{"formula": "Mo₃Re₂C₄", "sg": "R3m", "case": "spin-orbit: if heavy", "xc": "Ziman's formula (on r²SCAN's electron-phonon coupling, with PBEsol's spin-orbit correction)", "phonon-limited temperature coefficient of resistivity α (300 K) [% per K]": 0.429}